Simulation summary

MgY3N in R-3c by r²SCAN+D3(BJ) → volume of the conventional unit cell (hexagonal axes) 685.4 Å³, number of atoms in the cell 30
ordered Ga0.75In0.25P0.75Sb0.25 in Amm2 by GFN1-xTB (tight binding) → volume of the conventional unit cell (16 atoms) 389.7 Å³
ZrPtCoZn in I-4m2 by DFT-HSE06 → volume of the conventional unit cell (Z = 2) 125.5 Å³
Ba4SeS2Te in Pmmm by optB88-vdW → volume of the conventional unit cell 297.7 Å³, number of formula units Z 1, volume per atom 37.22 Å³